## BaMgPt2Ga (I-4m2, no. 119)
r2SCAN results
ωp: 4.63 eV
Fermi velocity vF (rms): 6.19 ×10⁵ m/s
λ × ρ0: 14.9 ×10⁻¹⁶ Ω m²
smallest principal plasma frequency: 4.16 eV
maximum plasma frequency: 4.84 eV
ρ × λ (best axis): 13.3 ×10⁻¹⁶ Ω m²

## K2CeUTe4 (P2/m)
r2SCAN+rVV10 results
cohesion energy: 4.23 eV per atom
D_calc: 5.36 g cm⁻³
formation enthalpy with spin-orbit coupling: -1.415 eV per atom

## Sc3MgO (Pmmm, no. 47)
r2SCAN results
density of states at the Fermi level: 0.64 per eV per atom

## Ac3Al2MoO9 (P-3m1, no. 164)
r2SCAN+U results
calculated smallest direct gap: 2.98 eV
calculated band gap in the presence of spin-orbit coupling: 2.65 eV

## Ag2Bi (Fd-3m, no. 227)
r2SCAN results
real permittivity ε′ at 633 nm: -8.8
ε″(633 nm): 31

## CsSrSb (P4/nmm, no. 129)
r2SCAN results
formation energy per atom: -1.00 eV per atom

## V4AlC3 MAX phase (P63/mmc, no. 194)
anisotropic Eliashberg theory in r2SCAN results
superconducting transition temperature from anisotropic Eliashberg theory in r2SCAN, including any correction for spin-orbit coupling: 0.0 K

## MgAu14Ga (P4/mmm, no. 123)
r2SCAN results
volume-normalized absorption cross section of a small nanosphere in water (400–700 nm): 27 μm²/μm³
volume-normalized absorption cross section of a small nanosphere in water (700–1350 nm): 1.6 μm²/μm³